Simulation summary

MgTe₂(100)/hexagonal GaN(10-10) heterostructure
functional: r2SCAN+rVV10 with HSE06 band edges
hole barrier from MgTe₂ into GaN: 1.64 eV
electron barrier from GaN into MgTe₂: 0.18 eV